Computed values

With r²SCAN+rVV10, we obtain for SrPtCd2 (space group #63) a unit cell volume of 376.0 Å³ and a number of atoms in the cell of 16.

Calculations on ScGaAl2N4 (space group #10) with PET-MAD-S 1.6 (machine-learned potential) yield a unit cell volume of 74.13 Å³ and a number of atoms in the cell of 8.

Calculations on CdHgZn2Se4 (space group #111) with PET-OMat-S+D3(BJ) (machine-learned potential) yield a conventional cell volume of 205.8 Å³ and a number of formula units Z of 1.

With EAM (force field), we obtain for Fe3Co2Pd (space group #164) a unit cell volume of 71.69 Å³, a number of formula units Z of 1 and a volume per atom of 11.95 Å³.

Calculations on TiCo3 (space group I4/mmm) with DFT (r2SCAN) (remark: doubtful) yield a conventional cell volume of 94.57 Å³ and a number of atoms in the cell of 8.

Calculations on SrAu2SnS4 (space group #23) with DFT (r2SCAN) yield a cell volume V (16 atoms) of 413.4 Å³ and a volume per atom of 25.84 Å³.

With DFT (r2SCAN), we obtain for LaPd (space group P21/m) a conventional cell volume (Z = 2) of 102.5 Å³.

With PET-OMat-S (machine-learned potential), we obtain for GaAl2Bi3 (space group #156) a volume of the conventional unit cell of 404.4 Å³, a number of atoms in the cell of 12 and a volume per atom of 33.70 Å³.

Calculations on TaNb2CN2 (space group #71) with DFT (LDA) yield a unit-cell volume of 126.4 Å³ and a number of formula units Z of 2.

With r²SCAN+rVV10, we obtain for Rb4Au2AsP (space group #38) a cell volume of 496.5 Å³, a number of formula units Z of 2 and a volume per atom of 31.03 Å³.

Calculations on Ti6FeSn2 (space group #189) with DFT (r2SCAN) yield a volume of the unit cell (9 atoms) of 157.9 Å³.

Calculations on TiMo3Si2 (space group #42) with DFT (PBEsol) yield a unit cell volume of 344.7 Å³ and a number of atoms in the cell of 24.

Calculations on SrCrF4 (space group #36) with r²SCAN+rVV10 yield a volume of the conventional unit cell of 348.0 Å³ and a number of formula units Z of 4.

Calculations on CaNbO3 (space group #62) with DFT (r2SCAN) yield a cell volume V of 244.6 Å³, a number of atoms in the cell of 20 and a volume per atom of 12.23 Å³.

Calculations on HfZrSi4 (space group #38) with PET-OMAD-S (machine-learned potential) yield a unit-cell volume of 193.2 Å³, a number of atoms in the cell of 12 and a volume per atom of 16.10 Å³.

Calculations on B3P2N (space group #36) with GFN1-xTB (tight binding) yield a unit cell volume of 231.6 Å³ and a number of atoms in the cell of 24.

Calculations on Mg2GeSiN4 (space group #31) with r²SCAN+rVV10 yield a cell volume V of 177.0 Å³ and a number of formula units Z of 2.

With LAK, we obtain for ZnTe (space group #181) a volume of the conventional unit cell of 165.3 Å³, a number of formula units Z of 3 and a volume per atom of 27.54 Å³.

With DFT (r2SCAN), we obtain for Tm5Zr3Ni16As12 (space group #189) a unit cell volume (36 atoms) of 536.0 Å³.

With r²SCAN+D3(BJ), we obtain for HfRe3S6Te2 (space group #156) a conventional cell volume (12 atoms) of 246.3 Å³ and a volume per atom of 20.52 Å³.

Calculations on CBrN (space group #129) with PET-OMAD-S+D3(BJ) (machine-learned potential) yield a cell volume (6 atoms) of 127.7 Å³.

With SevenNet-0 (machine-learned potential), we obtain for MgNbCo2 (space group #225) a conventional cell volume of 222.0 Å³ and a number of atoms in the cell of 16.

Calculations on K2OsNbO6 (space group #225) with DFT (r2SCAN) yield a conventional cell volume of 490.4 Å³ and a number of formula units Z of 4.

Calculations on In2PAs (space group #156) with CHGNet 0.3.0+D3(BJ) (machine-learned potential) yield a unit-cell volume of 320.0 Å³ and a number of formula units Z of 3.

With DFT (PBEsol), we obtain for BaEu2Cu6Al3 (space group #12) a unit cell volume (Z = 2) of 484.2 Å³.

With r²SCAN+U, we obtain for FeAlO(PO4) (space group #14) a cell volume (Z = 4) of 409.9 Å³.

With rev-vdW-DF2, we obtain for Pd2In3 (space group #194) a unit cell volume (Z = 2) of 220.6 Å³.

Calculations on LaHgSbO (space group P4/nmm) with DFT (PBEsol) yield a conventional cell volume (8 atoms) of 178.0 Å³.

With DFT (r2SCAN), we obtain for NbCoP2 (space group #62) a unit cell volume (Z = 4) of 215.7 Å³.

With DFT (r2SCAN), we obtain for Y2Zn2Tl (space group #127) a conventional cell volume (Z = 2) of 228.4 Å³ and a volume per atom of 22.84 Å³.

Calculations on Ca2Co3O5 (space group #65) with MACE-MPA-0 (machine-learned potential) yield a volume of the unit cell of 248.4 Å³ and a number of formula units Z of 2.

With r²SCAN+rVV10, we obtain for TlAg2AlS4 (space group #82) a cell volume V (16 atoms) of 368.6 Å³ and a volume per atom of 23.04 Å³.